1. Zr2NbC3 [C2/m, No. 12]: r2SCAN calculated density 6.96 g/cc, E_hull (compound itself excluded from the hull) -1 meV/atom, E_coh per atom 7.68 eV/atom, electronic DOS g(EF) 0.27 per eV per atom
2. BaMgMoF7 [P2_1/c, No. 14]: r2SCAN+U formation energy from the elements -3.55 eV/atom
3. Cs3Sb2I9 [P63/mmc]: r2SCAN+rVV10 shifted to the HSE06 gap no(589 nm) 2.57, real part of the refractive index for E ∥ c at 589 nm 2.56
4. RbPuTeBr2 [Cmcm, No. 63]: r2SCAN+rVV10 hole effective mass along [100] 0.42 m₀, mh* along c 0.99 m₀
5. ZnSc2O4 [Fd-3m, No. 227], conduction electrons: r2SCAN + SOC thermopower S with 1e+18 carriers/cm³ at 300 K -399 uV/K, thermopower S with 1e+19 carriers/cm³ at 300 K -209 uV/K, thermopower S with 1e+20 carriers/cm³ at 300 K -67 uV/K
6. Ta8Pt [I4/mmm, No. 139], (1 0 0) facet, d_slab = 4.8 Å: r2SCAN+SOC electronic density of states near the Fermi level (within about 0.2 eV) 1.046 states/eV per atom
7. MgZnSi2O6 [Pbca]: r2SCAN E above hull 6 meV/atom, E_coh per atom 5.73 eV/atom, calculated density 3.72 g/cc
8. Cr3Ge on a β-Ga2O3(100) substrate: r2SCAN with HSE06 band edges (remark: this method failed its lab check) Ec − EF at the interface 0.46 eV, EF − Ev at the interface 3.73 eV